DFT results

formula  space group  method  wire-grid polarizer extinction ratio at 248 nm [dB]  TM transmittance of the wire-grid polarizer at 248 nm [%]
RuSbO4  I41md  Meep, on r2SCAN with the gap of HSE06  13.0  61
Sr18Ni13O42  P1  Meep, on r2SCAN+U with the gap of HSE06  13.0  49
SrBi6V4O20  P-1  Meep, on r2SCAN with the gap of HSE06  17.5  55